Computed values

Hf2ZrNiRh2Al3 (No. 38) by r2SCAN => plasma energy ħω_p 3.45 eV, root mean square (RMS) electron velocity on the Fermi surface 3.80 ×10⁵ m/s, bulk resistivity × electron mean free path 18.0 ×10⁻¹⁶ Ω m², smallest principal plasma frequency 1.98 eV, maximum Drude plasma frequency 5.27 eV, resistivity–mean free path product along the best axis 8.10 ×10⁻¹⁶ Ω m²
ordered Ir3Si0.5Ge0.5 (No. 121), +0.75% uniaxial strain along [001] by r2SCAN => frequency of the lowest Γ-point optical mode (negative values denote imaginary frequencies) 59.20 1/cm
a-InGaZnO4, B at an interstitial site, mean over sites by r2SCAN (remark: the same calculation in HSE06 failed its lab check; a learned potential made the glass; only 1 of 6 sites gave a value) => (3+/+) CTL above the VBM 1.93 eV
MoSi2N4/WSi2N4 heterobilayer by r2SCAN+rVV10 => binding energy between the layers 22.7 meV/Å², interlayer separation 3.22 Å, interfacial dipole shift 0.000556 eV
Cs3SmSb2O6 (P-3m1) by r2SCAN => electron eff. mass (ab plane) 1.2 m0, conduction-band effective mass along c 8.4 m0
cubic GaSb, Sb vacancy by HSE06 (remark: v_Sb(-1) can rearrange into a lower defect; v_Sb can rearrange into a lower defect; shallow levels aren't counted) => lowest charge at which the defect is stable -1 e
Y2BiS (yttrium bismuth sulfide) (No. 166) by r2SCAN+rVV10 => imaginary part of the interband dielectric function at 0.5 eV 2.2, imaginary part of the interband dielectric function at 0.75 eV 13, imaginary part of the interband dielectric function at 1 eV 12, imaginary part of the interband dielectric function at 1.25 eV 9.0, imaginary part of the interband dielectric function at 1.5 eV 14, imaginary part of the interband dielectric function at 2 eV 7.9
TiGeSe (P4/nmm) by r2SCAN => computed band gap 0.00 eV
Ag2TeO3 (No. 14) by HSE06 => computed smallest valence-to-conduction band separation at the same k-point 3.29 eV, computed E_g (with SOC) 3.09 eV, computed minimum direct band gap with spin-orbit coupling 3.25 eV
RuSeS (No. 198) by r2SCAN => energy separation between the two highest valence bands 0.00 eV
AgTi(SO4)2 (No. 12) by r2SCAN+U => electron effective mass m_e* along the a direction 9.0 m0, m_e* along b 19 m0
MgHg2S3 (magnesium mercury sulfide) (No. 36) by PBEsol => directionally averaged hole effective mass (harmonic mean) 0.300 m0, Voigt–Reuss–Hill shear modulus 16.12 GPa, modulus of elasticity (Hill average) 44.30 GPa, Hill-averaged Poisson ratio 0.374, v_L (polycrystal) 3.676 km/s, isotropic aggregate V_S 1.649 km/s
CrSbF6 (No. 148), +1.5% shear strain between [1-100] and [0001] by PBEsol => frequency of the lowest Γ-point optical mode (negative values denote imaginary frequencies) 87.51 1/cm
Mn2Rh5SiB2 (No. 127) by r2SCAN => C11 364 GPa, C12 180 GPa, C13 145 GPa, C33 434 GPa, C44 108 GPa, C66 100 GPa
(N2H6)2(N2H5)2(P6O18) (No. 2) by r2SCAN+rVV10 => m_h* (4° from a) 35 m0
Ba3NbF10 (Cmcm) by HSE06 => computed smallest valence-to-conduction band separation at the same k-point 3.54 eV
Na2TlPuCl8 (sodium thallium plutonium chloride) (No. 10) by r2SCAN+rVV10 => electron effective mass at 2° from [101] 0.62 m0, m_e* along b 0.68 m0, electron effective mass along [10−1] 3.0 m0
Ni3Fe(PO4)4 (No. 6) by HSE06 => computed smallest valence-to-conduction band separation at the same k-point 0.49 eV
LaGaF6 (lanthanum gallium fluoride) (No. 225) by r2SCAN (remark: has imaginary modes; without LO-TO splitting) => maximum zone-center phonon frequency (no LO-TO splitting) 626 1/cm
In2SnBi intermetallic (No. 99) by r2SCAN+rVV10 => imaginary part of the interband dielectric function at 0.5 eV 150, imaginary part of the interband dielectric function at 0.75 eV 177, imaginary part of the interband dielectric function at 1 eV 94, imaginary part of the interband dielectric function at 1.25 eV 63, imaginary part of the interband dielectric function at 1.5 eV 38, imaginary part of the interband dielectric function at 2 eV 27
CaOsO3 (calcium osmium oxide) (No. 62) by r2SCAN => net spin moment 0.00 Bohr magnetons per atom
Hf3MnCo2 intermetallic (No. 123) by r2SCAN => Hf 5d partial density of states at the Fermi level per eV per Hf atom 0.36, Mn 3d partial density of states at the Fermi level per eV per Mn atom 0.96, Co 3d partial density of states at the Fermi level per eV per Co atom 0.19
Be3Hg2ZnS6 (P3m1), -3.6% biaxial strain in the (0001) plane, other dimensions held by HSE06 => computed smallest direct gap 0.809 eV
VBr2 (vanadium bromide) (No. 164) by r2SCAN+U+rVV10 => V_zz(V) -0.124 ×10²¹ V/m², asymmetry parameter η of the V EFG tensor 0.16, magnitude of the V quadrupole coupling constant 0.156 MHz, highest nuclear quadrupole resonance frequency of vanadium 0.033 MHz, V_zz(Br) -2.94 ×10²¹ V/m², asymmetry parameter η of the Br EFG tensor 0.32
ordered Sb2S1.5Se1.5 (No. 11), neutral Sb vacancy (next to 3 S and 3 Se), 40-atom cell, from the pure elements by SevenNet-l3i5+D3(BJ) (machine-learned potential) => formation enthalpy 1.70 eV
HgGeSe (No. 67) by r2SCAN+rVV10 => calculated density 8.23 g/cm^3, E_compound − E_competing phases 94 meV atom⁻¹, cohesive energy per atom 2.58 eV atom⁻¹, N(E_F) 0.15 per eV per atom
LiAlSeS (No. 9) by r2SCAN => energy separation between the two highest valence bands 0.16 eV
LaCu3S3 (lanthanum copper sulfide) (No. 148) by r2SCAN => La root mean square displacement (1D RMSD) at 0 K 0.035 Å, Cu root mean square displacement (1D RMSD) at 0 K 0.054 Å, S root mean square displacement (1D RMSD) at 0 K 0.050 Å
LaFe3(BO3)4 (No. 155) by r2SCAN+U => La root mean square displacement (1D RMSD) at 298 K 0.089 Å, Fe root mean square displacement (1D RMSD) at 298 K 0.069 Å, B root mean square displacement (1D RMSD) at 298 K 0.073 Å, O root mean square displacement (1D RMSD) at 298 K 0.090 Å
Cs4CaGe3Br12 (Im-3m) by r2SCAN+rVV10 => energy above the convex hull 20 meV atom⁻¹, cohesive energy per atom 3.24 eV atom⁻¹, calculated density 4.26 g/cm^3
ZrCo4P2 (zirconium cobalt phosphide) (No. 136) by BEEF-vdW => net spin moment 0.23 Bohr magnetons per atom
C18H14Cl4N2O6 (P-1) by r2SCAN+rVV10 => electron DOS mass m_de 16 m0, effective conduction band density of states (300 K) 1.5e+21 cm⁻³, energy separation to the next conduction band 1.20 eV, hole mass 5.1 m0, density of states effective mass of holes 5.6 m0, effective density of states in the valence band at room temperature 3.3e+20 cm⁻³